First-principles data

## Sr3FeRuO7 (I4mm)
hybrid DFT (HSE06) results
theoretical energy band gap: 0.3 eV